First-principles data

Q: What does DFT-r2SCAN give for MoLaO4Cl (Pc)?
A: The magnetic moment per atom is 0.0 Bohr magnetons per atom.

Q: What does DFT-PBE give for Ta3OsCu2Si3 (Amm2)?
A: The formation energy per atom is -0.3 eV per atom.

In the lab, Cr2O3 (R-3c) shows a formation enthalpy of -1141 kJ/mol (eskolaite, 298 K).
Task: estimate the r²SCAN+U result for Cr2O3 (R-3c).
Answer: formation energy per atom -2.4 eV per atom

Task: estimate the DFT-PBE result for Be10O7N2 (R3m).
Answer: theoretical density 2.87 g/cm^3, energy above the lowest-energy combination of other phases 24 meV/atom and cohesion energy 5.94 eV per atom

Q: What does SCAN give for PtZrGe (F-43m)?
A: The average electron effective mass is 1.09 m0.

Q: What does r²SCAN+rVV10 give for Li2Si6O13 (C2)?
A: The lowest optical phonon frequency ω_opt(Γ) is 52 cm^-1 and the ω_max(Γ) with LO–TO splitting is 1245 cm^-1.

In experiments on AlCu3 (phase not stated), the formation enthalpy is -16.8 kcal/mol, or -0.182 eV/atom (298 K).
Q: What does DFT-PBEsol give for L12 AlCu3?
A: The formation energy per atom is -0.2 eV per atom.

Task: estimate the DFT-r2SCAN result for AlAg2NaF6 (R-3).
Answer: magnetic moment per atom 0.0 Bohr magnetons per atom

Task: estimate the DFT-PBE result for KNiH3 (Pm-3m).
Answer: formation energy per atom 0.0 eV per atom

Q: What does DFT-r2SCAN give for Al2Pt3Sr (P6/mmm)?
A: The theoretical density is 11.03 g/cm^3, the energy above the lowest-energy combination of other phases is -37 meV/atom, the cohesion energy is 5.44 eV per atom and the density of states at the Fermi level is 0.22 per eV per atom.

Task: estimate the DFT-PBE result for orthorhombic OsB2 (Pmmn) (-1.2% biaxial strain in the (010) plane).
Answer: DOS near EF (about ±0.2 eV) 0.197 states/eV per atom, E_strain 5.682 meV/atom and average in-plane normal stress (+ tensile, − compressive) -8.320 GPa

Task: estimate the DFT-PBEsol result for AlMoWCu (F-43m).
Answer: min. optical phonon freq. at Γ (imag. as negative) 165.5 cm^-1, λep 0.427 and electronic mean free path at T = 300 K 5.639 nm